Simulation summary

formula, space group, system, theory, lowest optical phonon at the zone centre (negative if imaginary) [cm⁻¹]
GaCl2I, C2/m, at 6 GPa, r2SCAN+D3(BJ), -27.83
Sr₂Zn₂Al, "Immm, orthorhombic", -, PET-MAD-S 1.6 (machine-learned potential), 83.66
YGeS, "P4/nmm, tetragonal", -, MACE-MPA-0 (machine-learned potential), 47.96
BaZnF5, C2/c, -, DFT-PBEsol, 20.64